First-principles data

Crystal	Symmetry	Case	Theory	Remark	Result
barium magnesium oxide (BaMgO$_2$)	P4/nmm	Mg on the Ba site, in the growth that favours it most	r2SCAN with HSE06 band edges	-	ΔE$_f$(q = 0) with the Fermi energy at the VBM 1.83 eV; ΔE$_f$(q = -1) with the Fermi energy at the VBM 6.30 eV
CrRhAu	P4/nmm	-	rMS-RPBEl	not the ground state; doubtful: it includes the strain energy of another functional's geometry	E$_f$ 0.13 eV/atom
zinc-blende Ge$_{0.5}$Si$_{0.5}$	-	Ta replacing Ge	r2SCAN with HSE06 band edges	-	ε(+1/0) − E$_v$ 0.19 eV; E$_c$ − ε(+1/0) 0.91 eV; ε(0/−1) − E$_v$ 0.55 eV; E$_c$ − ε(0/−1) 0.55 eV
hafnium gold aluminum nitride (Hf$_4$AuAlN$_2$)	P$\bar{6}$m2	-	DFT (r2SCAN)	-	E$_f$ -1.18 eV/atom
Ti3Rh5 on 4H-SiC(0001)	-	-	DFT (r2SCAN)	-	interfacial energy per unit area (γ$_{int}$) 1.47 J/m²
Aurivillius-phase SrBi$_2$Ta$_2$O$_9$	Cmc2$_1$	Mg replacing Bi	the study of a defect (r2SCAN, against HSE06's band edges)	-	defect formation energy at mid-gap under the most favorable growth conditions 1.36 eV
Cs$_2$MoOF$_5$	I4mm	-	hybrid DFT (HSE06)	-	lowest zone-center optical phonon frequency (negative if imaginary) 23.60 cm^-1
cubic sodium chloride (100) on orthorhombic iron diphosphide (101)	-	-	r2SCAN+rVV10	-	work of separation per unit area 0.336 J/m²; minimum interfacial distance 3.08 angstrom; interface dipole Δ -0.684 eV
Hg$_5$ZnS$_4$TeSe	Pm	-	DFT (r2SCAN)	-	ρ$_{calc}$ 7.206 g/cm^3; average nearest-neighbor distance 2.537 angstrom; unit-cell edge length a 6.012 angstrom; lattice parameter b 4.213 angstrom; cell length c 12.77 angstrom; angle between the a and c axes of the conventional cell 90.28 deg
CsGdSiS$_4$	P2$_1$2$_1$2$_1$	-	r2SCAN+rVV10	-	average spin moment m$_s$ per Gd site including the moments it induces 7 μ_B
O′3-Na$_3$Ni$_2$SbO$_6$	-	-	r2SCAN+U	-	net magnetic moment μ 0.00 μB per atom
CuAu$_6$Al$_2$ intermetallic	Fmmm	-	DFT (r2SCAN)	metallic, and in good metals electrons carry most of the heat	ratio of bulk modulus to shear modulus 6.63; speed of longitudinal sound waves 3.42 km/s; shear sound velocity 1.21 km/s; average sound speed v$_{avg}$ 1.38 km/s; Debye temperature (Θ$_D$) 162 K; κ$_{ph}$,min 0.51 W/mK